Within r2SCAN, the Se 3d core level of 2H-MoSe$_2$ (reference: 2H-NbSe2, in space group 194) is found to have a binding energy from the valence band top of 53.96 eV, a binding energy shift of 0.86 eV, an initial state part of the shift of 0.56 eV and a screening part of the shift of 0.30 eV. The Si 2p core level of tetragonal Ag$_6$SiO$_4$(SO$_4$) (I4$_1$/amd) (reference: silicon, in space group 227) was studied in r2SCAN, where its binding energy from the valence band top equals 100.12 eV, its binding energy shift equals 1.33 eV, its initial state part of the shift equals 0.04 eV and its screening part of the shift equals 1.29 eV. The O 1s core level of brannerite-type CuV$_2$O$_6$ (C2/m) (reference: IrO2, in space group 136) was studied in r2SCAN, where its binding energy from the valence band top equals 528.38 eV, its binding energy shift equals -1.62 eV, its initial state part of the shift equals -2.42 eV and its screening part of the shift equals 0.80 eV. Within HSE06, the O 1s core level of rhombohedral BiFeO$_3$ (R3c) is found to have a binding energy from the valence band top of 526.68 eV. The Ti 2p3/2 core level of tausonite (SrTiO$_3$) was studied in HSE06, where its binding energy from the valence band top equals 455.51 eV. Within r2SCAN, the Cu 2p core level of monoclinic CuMnO$_2$ (reference: copper, in space group 225) is found to have a binding energy from the valence band top of 932.16 eV, a binding energy shift of -0.54 eV, an initial state part of the shift of -1.19 eV and a screening part of the shift of 0.65 eV. The S 2p3/2 core level of orthorhombic ordered W$_{0.5}$Mo$_{0.5}$S$_2$ (Amm2) was studied in HSE06, where its binding energy from the valence band top equals 161.77 eV. Within HSE06, the P 2p3/2 core level of cubic ordered Ga$_{0.875}$Al$_{0.125}$P (F-43m) is found to have a binding energy from the valence band top of 127.90 eV. The Sr 3d core level of tetragonal Sr$_3$SiO$_5$ (P4/ncc) (reference: strontium, in space group 225) was studied in r2SCAN, where its binding energy from the valence band top equals 131.81 eV, its binding energy shift equals -2.39 eV, its initial state part of the shift equals -4.24 eV and its screening part of the shift equals 1.85 eV. Within r2SCAN, the O 1s core level of tetragonal Hf$_3$SiO$_8$ (I-42m) (reference: IrO2, in space group 136) is found to have a binding energy from the valence band top of 528.38 eV, a binding energy shift of -1.62 eV, an initial state part of the shift of -3.54 eV and a screening part of the shift of 1.92 eV. Within r2SCAN, the Al 2p core level of ferroelectric BaAl$_2$O$_4$ (reference: aluminium, in space group 225) is found to have a binding energy from the valence band top of 71.08 eV, a binding energy shift of -1.62 eV, an initial state part of the shift of -4.27 eV and a screening part of the shift of 2.65 eV. The Ga 2p3/2 core level of CuAu-ordered GaAs$_{0.5}$P$_{0.5}$ was studied in HSE06, where its binding energy from the valence band top equals 1113.65 eV. The Cu 2p3/2 core level of orthorhombic Cu$_2$ZnSnS$_4$ (Pmn2$_1$) was studied in HSE06, where its binding energy from the valence band top equals 929.48 eV. The Nb 3d5/2 core level of monoclinic AlNbO4 (C2/m) was studied in HSE06, where its binding energy from the valence band top equals 202.88 eV. The Bi 4f7/2 core level of tetragonal BiCuOSe (P4/nmm) was studied in HSE06, where its binding energy from the valence band top equals 157.10 eV. Within HSE06, the Te 3d5/2 core level of rhombohedral ZnInAsTe (R3m) is found to have a binding energy from the valence band top of 569.26 eV. Within r2SCAN, the In 3d core level of delafossite CuInO$_2$ (R-3m) (reference: indium, in space group 139) is found to have a binding energy from the valence band top of 444.20 eV, a binding energy shift of 0.30 eV, an initial state part of the shift of -1.25 eV and a screening part of the shift of 1.55 eV. Within r2SCAN, the O 1s core level of LiBF4·H2O (Pnna) (reference: IrO2, in space group 136) is found to have a binding energy from the valence band top of 530.34 eV, a binding energy shift of 0.34 eV, an initial state part of the shift of -4.22 eV and a screening part of the shift of 4.56 eV. Within r2SCAN, the Si 2p core level of Ni$_2$SiO$_4$ spinel (reference: silicon, in space group 227) is found to have a binding energy from the valence band top of 100.61 eV, a binding energy shift of 1.82 eV, an initial state part of the shift of 0.10 eV and a screening part of the shift of 1.72 eV. Within r2SCAN, the Ba 3d core level of trigonal Ba$_2$InRuO$_6$ (P-3m1) (reference: barium, in space group 229) is found to have a binding energy from the valence band top of 778.73 eV, a binding energy shift of -1.77 eV, an initial state part of the shift of -3.47 eV and a screening part of the shift of 1.71 eV. The Ca 2p core level of orthorhombic Ca$_2$CuO$_3$ (Immm) (reference: calcium, in space group 225) was studied in r2SCAN, where its binding energy from the valence band top equals 344.92 eV, its binding energy shift equals -1.28 eV, its initial state part of the shift equals -3.44 eV and its screening part of the shift equals 2.15 eV. Within r2SCAN, the Hf 4f core level of monoclinic HfO$_2$ (reference: hafnium, in space group 194) is found to have a binding energy from the valence band top of 14.33 eV, a binding energy shift of 0.13 eV, an initial state part of the shift of -1.83 eV and a screening part of the shift of 1.95 eV. Within r2SCAN, the Sr 3d core level of alpha-SrTa$_2$O$_6$ (reference: strontium, in space group 225) is found to have a binding energy from the valence band top of 130.71 eV, a binding energy shift of -3.49 eV, an initial state part of the shift of -5.26 eV and a screening part of the shift of 1.77 eV. The N 1s core level of orthorhombic La(CN$_2$)F (Cmcm) was studied in HSE06, where its binding energy from the valence band top equals 395.45 eV.